{"compound": "Fe3Mo", "space_group": "I4/mmm", "method": "r2SCAN meta-GGA", "remark": "doubtful: it relaxed to a cell whose proportions differ from the given one's by over 8%; another spin order may be lower", "net magnetic moment [μB/formula unit]": 6.32}
{"compound": "CsGe2Ni3Si2", "space_group": "R-3m", "method": "DFT (PBEsol)", "M_tot [μB per formula unit]": 0.00}
{"compound": "Rb2SnAs2", "space_group": "Ibam", "method": "r2SCAN+rVV10", "magnetic moment [μB/formula unit]": 0.00}
{"compound": "In3SnO6", "space_group": "R-3", "method": "r2SCAN meta-GGA", "magnetic moment [μB/formula unit]": 0.00}
{"compound": "FePt4Zn", "space_group": "P4/mmm", "method": "rev-vdW-DF2", "remark": "another spin order may be lower", "total spin moment per formula unit [μB]": 3.51}
{"compound": "InGeS", "space_group": "R-3m", "method": "r2SCAN+rVV10", "net moment per formula unit [μB]": 0.00}
{"compound": "Cs2Ag2La2BrCl9", "space_group": "C2", "method": "r2SCAN+rVV10", "total magnetic moment [μB per formula unit]": 0.00}
{"compound": "Cu2F3", "space_group": "R-3c", "method": "r2SCAN meta-GGA", "remark": "another spin order may be lower", "magnetic moment [μB per formula unit]": 1.0}
{"compound": "CaCoGe2Ni", "space_group": "I-4m2", "method": "r2SCAN meta-GGA", "total spin moment [μB per formula unit]": 0.00}
{"compound": "As2Cd2Mg", "space_group": "P-3m1", "method": "HSE06 hybrid DFT", "total magnetic moment per formula unit [μB]": 0.00}
{"compound": "GaInPd2", "space_group": "Fm-3m", "method": "r2SCAN meta-GGA", "total magnetic moment [μB/formula unit]": 0.00}
{"compound": "KO3Tl5", "space_group": "P31m", "method": "r2SCAN meta-GGA", "total spin moment per formula unit [μB]": 0.00}
{"compound": "beta-MoTe2", "method": "r2SCAN+rVV10", "M_tot [μB per formula unit]": 0.00}
{"compound": "GaO3Tl", "space_group": "Pnma", "method": "r2SCAN meta-GGA", "total spin moment [μB per formula unit]": 0.00}
{"compound": "BeO8SiTa2", "space_group": "I-4m2", "method": "HSE06 hybrid DFT", "magnetic moment [μB/formula unit]": 0.00}
{"compound": "ILa2P", "space_group": "P-3m1", "method": "r2SCAN meta-GGA", "total magnetic moment [μB/formula unit]": 0.00}